Computed values

[HISS] Y3Pd2Ga in P4/mmm, tetragonal, Zr-on-Y substitution (8-fold site), sublattice concentration 1/12: electronic DOS in a window of about ±0.4 eV centered on the Fermi energy = 0.470 states/eV per atom
[r²SCAN+D3(BJ)+SOC] Pt3Ag2 in R-3m, rhombohedral: electronic DOS in a window of about ±0.4 eV centered on the Fermi energy = 0.723 states/eV per atom
[TM] NbPt in P4/mmm, tetragonal: electronic DOS in a window of about ±0.4 eV centered on the Fermi energy = 0.617 states/eV per atom
[r²SCAN+D3(BJ)+SOC] La3ZnIn2 in P4/mmm, tetragonal: electronic DOS in a window of about ±0.4 eV centered on the Fermi energy = 0.752 states/eV per atom